Computed values

[r2SCAN + SOC] AgInTe2 (I-42d) (remark: The undoped crystal's own electrons and holes change the coefficient by 10 μV/K or more up to 10¹⁸ per cm³ at 600 K and up to 10¹⁹ at 900 K, and the second set's often at heavier doping and lower temperature too. Those values, of which some even have their sign reversed, hang on the gap, and on giving electrons and holes the same relaxation time. r2SCAN usually makes a gap too narrow. HSE06 gives these bands a gap of 0.79 eV): relaxation-time-normalized electrical conductivity of the undoped crystal at 300 K = 0.00031 ×10¹⁸ per Ω m s, relaxation-time-normalized electrical conductivity of the undoped crystal at 600 K = 0.047 ×10¹⁸ per Ω m s, relaxation-time-normalized electrical conductivity of the undoped crystal at 900 K = 0.31 ×10¹⁸ per Ω m s
[HSE06 hybrid DFT] MgZrMoO6 (magnesium zirconium molybdenum oxide) (P4_2nm): computed min. direct gap = 3.03 eV, computed Eg (with SOC) = 3.03 eV
[r2SCAN meta-GGA] SrMg2As2O8 (R-3): mean atomic volume = 12.1 Å³/atom
[r2SCAN with the gap of HSE06, with independent particles] SbSiSe3 (P-31m): film k at 365 nm = 2.33, thin-film refractive index (n) at λ = 365 nm = 3.72
[r2SCAN meta-GGA] jervisite (ScNaSi2O6): avg. Bader charge (Na) = 0.89 e, avg. Bader charge (Sc) = 2.16 e, avg. Bader charge (Si) = 3.33 e, avg. Bader charge (O) = -1.62 e
[r2SCAN+rVV10] MgHg3Te4 (magnesium mercury telluride) (P-43m): mean Bader atomic volume of magnesium = 7.7 Å3, mean Bader atomic volume of mercury = 29.8 Å3, mean Bader atomic volume of tellurium = 44.5 Å3
[HSE06 hybrid DFT] ZrVO4 (zirconium vanadium oxide) (I4_1/a): ion-clamped dielectric constant = 5.40, real part of the refractive index = 2.32, birefringence = 0.119, optical reflectivity at photon energies below Eg = 0.159, electronic contribution to the polarizability = 9.09 Å³ per formula unit
[r2SCAN meta-GGA] CaPd2Ag4 (I4/mmm): modulus of elasticity in shear = 29.6 GPa, modulus of elasticity in tension = 80.9 GPa, negative ratio of transverse to axial strain = 0.36, density = 8.78 g cm⁻³, bulk modulus of elasticity = 99.6 GPa, elastic anisotropy (universal index) = 1.4
[r2SCAN+rVV10] CsInCl4 (cesium indium chloride) (I4_1/a): occupied Cl 3p band centre relative to the VBM = -0.85 eV
[r2SCAN meta-GGA] Ca5Zn4In (P4/mmm): C11 = 56.7 GPa, C12 = 25.1 GPa, C13 = 28.4 GPa, C33 = 56.2 GPa, C44 = 35.8 GPa, C66 = 35.2 GPa
[r2SCAN+rVV10 shifted to the HSE06 gap] Rb2NaAlP2 (Ibam): refractive index for 589 nm light polarised parallel to the a-axis = 2.61, index of refraction along b at a wavelength of 589 nm = 2.60, refractive index nc at 589 nm = 2.70
[r2SCAN meta-GGA] BaAgAu2In (I-4m2): worst-axis ρ0λ = 22.1 ×10⁻¹⁶ Ω m²
[r2SCAN meta-GGA] Ni13As2 (nickel arsenide) (P-1): As-site Vzz = -2.89 ×10²¹ V/m², quadrupole asymmetry parameter for arsenic = 0.60, absolute value of the nuclear quadrupole coupling constant of arsenic = 21.7 MHz, highest-frequency As NQR line = 11.5 MHz
[r2SCAN shifted to the HSE06 gap] Na2LiBe2H7 (sodium lithium beryllium hydride) (P-42_1m): threshold energy for direct absorption of 1 per micrometer = 6.45 eV, computed energy difference ΔE (absorption onset minus band gap) = 0.50 eV, threshold energy for direct absorption of 10 per micrometer = 6.55 eV, linear absorption coefficient (direct transitions, 589 nm) = 0.00 per μm, ideal solar cell efficiency for a 0.5 μm thick absorber with direct absorption only = 0.0 %
[r2SCAN+U] Ba2CoReO6 (Fm-3m): Pugh ratio (K/G) = 2.23, longitudinal acoustic velocity = 5.41 km/s, transverse sound velocity = 2.87 km/s, Debye velocity = 3.20 km/s, θ_Debye = 403 K, theoretical minimum κL = 1.1 W/(m·K)
[DFT-LDA] Cu2TeCl6 (R-3): bulk modulus B0 = 24 GPa
[r2SCAN meta-GGA] Cu3VSe4 (P-43m), (110) surface, ending in half a plane of Cu2Se2 over CuVSe2, from the bulk band edges: surface electron affinity (EA) = 3.62 eV
[r2SCAN meta-GGA] WTa2SiC4 (P3m1): lowest optical-branch frequency at the BZ center (negative for an imaginary mode) = 59.57 1/cm
[r2SCAN+U] LaAg2CuF8 (P-1): worst-axis ρ0λ = 198 ×10⁻¹⁶ Ω m², transport spin polarisation = 100 %
[r2SCAN meta-GGA] Hf3NiRh2Al3 intermetallic (P-62m): hafnium 5d occupation number per atom = 3.0, mean energy of the filled hafnium 5d states measured from the Fermi level = -2.66 eV, nickel 3d occupation number per atom = 8.9, mean energy of the filled nickel 3d states measured from the Fermi level = -2.31 eV, rhodium 4d occupation number per atom = 8.3, mean energy of the filled rhodium 4d states measured from the Fermi level = -3.18 eV
[HSE06+D3(BJ)] C5H8NO3PS (P21/c), at 4.5 GPa: computed Eg (direct) = 3.781 eV, hole eff. mass (directional harmonic avg.) = 3.298 m0
[AM05+U] anti-ThCr2Si2-type BiEr2O2: computed band gap = 0.00 eV
[r2SCAN+rVV10] cubic ZrC(100) grown on cubic MnSe(100) (remark: this method failed a lab check: work of separation): work of separation W_sep = 0.83 J/m2
[r2SCAN with HSE06 band edges] Ca4Si2O7F2 (P21/c) (remark: only lower bounds): n-type Fermi-level limit below the conduction band edge = 1.02 eV
[mBJ] YPb2TaO6 (yttrium lead tantalum oxide) (I4/m), at 6 GPa: computed band gap = 3.10 eV
[r2SCAN meta-GGA] Ta5Ni4As4 (I4/m): C11 = 310 GPa, C12 = 161 GPa, C13 = 162 GPa, C33 = 318 GPa, C44 = 104 GPa, C66 = 93.0 GPa
[r2SCAN meta-GGA] Sr3LaAg4 (P4/mmm): avg. Bader charge (Sr) = 1.29 e, avg. Bader charge (La) = 1.34 e, avg. Bader charge (Ag) = -1.30 e
[r2SCAN meta-GGA] ZnSc2Zr intermetallic (P4/mmm): density = 4.815 g cm⁻³, avg. NN distance rNN = 2.985 Å, a-axis lattice constant = 3.239 Å, unit cell dimension c = 8.103 Å, avg. NN distance at the Zn site (12 neighbors) = 3.018 Å
[r2SCAN meta-GGA] Sc2AlGe2 (P4/mbm): mean atomic volume = 18.2 Å³/atom
[phonons alone in r2SCAN, at 300 K] Ti3Mo4C7 (titanium molybdenum carbide) (R3m): electron MFP at 300 K (r²SCAN, incl. SOC correction if any) = 16.2 nm, electron-phonon resistivity ρe-ph at T = 300 K = 30.59 μΩ cm
[r2SCAN+U+rVV10] CuRb2Br3Cl (Immm): rubidium 4p occupation number per atom = 6.0, mean energy of the filled rubidium 4p states measured from the Fermi level = -9.66 eV, copper 3d occupation number per atom = 9.5, mean energy of the filled copper 3d states measured from the Fermi level = -3.40 eV, bromine 4p occupation number per atom = 5.6, mean energy of the filled bromine 4p states measured from the Fermi level = -1.81 eV
[r2SCAN meta-GGA] Ag2Zn(CO3)2 (C2/m): mean Bader atomic volume of silver = 17.4 Å3, mean Bader atomic volume of zinc = 8.5 Å3, mean Bader atomic volume of carbon = 3.0 Å3, mean Bader atomic volume of oxygen = 12.2 Å3